Simulation summary

CsCr2OsO6 (P6322) was studied in r2SCAN with spin-orbit coupling in second variation, where its μ_orb of the most magnetic atom (r2SCAN) equals -0.025 μ_B.